ZrTiSe4 (#10) by optB86b-vdW → interlayer slip barrier per unit area 3.71 meV/Å², interlayer slip barrier (harder-to-shear interface if there are two) 3.71 meV/Å²
GeSbTe2I (R-3m) by r²SCAN+rVV10 → interlayer slip barrier per unit area 1.33 meV/Å², interlayer slip barrier (harder-to-shear interface if there are two) 2.23 meV/Å²
TiTe5 (#63) by r²SCAN+D4 → interlayer slip barrier per unit area 2.94 meV/Å², interlayer slip barrier (harder-to-shear interface if there are two) 2.94 meV/Å²
FeHfI6 (#163) by r²SCAN+rVV10 → interlayer slip barrier per unit area 1.40 meV/Å²